Simulation summary

crystal & symmetry & method & remark & result \\
\hline
monoclinic Fe$_{2}$Si$_{2}$O$_{7}$ & C2/m & r2SCAN & - & magnetic moment 0.00 μB/formula unit \\
cubic PtFe & Pm-3m & LAK & not the ground state & total magnetic moment 3.69 μB/formula unit \\
MnFe4Co2Pt & I4/mmm & r2SCAN & another spin order may be lower & magnetic moment 19.48 μB/formula unit \\
rhombohedral Np$_{3}$InK$_{4}$S$_{8}$ & R-3m & r2SCAN+rVV10 & - & magnetic moment 11.94 μB/formula unit \\
FeV2O6 & P21/c & r2SCAN+U & the magnetic order is undecided & magnetic moment 0.00 μB per formula unit \\
cubic AlFeCo$_{2}$ & Fm-3m & LDA & - & net moment per formula unit 4.82 μB \\
triclinic FeBa$_{3}$Ge$_{5}$O$_{14}$ & P1 & r2SCAN & another spin order may be lower & magnetic moment 4.00 μB/formula unit \\
hexagonal SnGaSr & P6$_{3}$/mmc & r2SCAN & - & net moment per formula unit 0.00 μB \\
trigonal Zn$_{3}$CdO$_{4}$ & P3m1 & r2SCAN & - & net magnetic moment 0.00 μB/formula unit \\
hexagonal Ni$_{3}$Co$_{3}$Ti$_{2}$ & P6$_{3}$/mmc & r2SCAN & - & magnetic moment 2.87 μB per formula unit \\
tetragonal ZrTe & P4/nmm & r2SCAN & - & magnetic moment 0.00 μB/formula unit \\
rhombohedral Sc$_{3}$Ag$_{2}$AsTe$_{4}$ & R-3m & r2SCAN+rVV10 & - & magnetic moment per formula unit 0.00 μB \\
MnP-type PdSi & - & r2SCAN & - & net moment 0.00 μB/formula unit \\
LiCu2TaO4 & C2/c & PBEsol & - & magnetic moment 0.00 μB per formula unit \\
hexagonal Ti$_{5}$Si$_{3}$ & P6$_{3}$/mcm & r2SCAN & - & net moment per formula unit 0.00 μB \\
triclinic ZnGe$_{2}$(NH$_{3}$)$_{2}$(CH$_{3}$)$_{2}$SeS$_{3}$ & P1 & HSE06 & - & magnetic moment per formula unit 0.00 μB \\
cubic Ir$_{3}$Fe$_{5}$ & Im-3m & PBE & - & magnetic moment 0.00 μB per formula unit \\
monoclinic V$_{3}$YO$_{9}$ & P2$_{1}$/m & HSE06 & - & net moment 0.00 μB/formula unit \\
tetragonal Au$_{2}$PtRh & P4mm & r2SCAN & - & magnetic moment per formula unit 0.00 μB \\
tetragonal MgF$_{2}$ & I4$_{1}$/amd & r2SCAN+D3 & - & net magnetic moment 0.00 μB/formula unit \\
Y6C2I7 & C2/m & r2SCAN+rVV10 & - & magnetic moment per formula unit 0.68 μB \\
tetragonal Ni$_{2}$PtCoFe$_{2}$ & P4mm & r2SCAN & another spin order may be lower & magnetic moment per formula unit 9.60 μB \\
tetragonal Cu$_{3}$Zr$_{4}$ & I4/mmm & r2SCAN & - & total magnetic moment 0.00 μB/formula unit \\
CeRhPb & P-62m & PBEsol & - & magnetic moment per formula unit 0.12 μB \\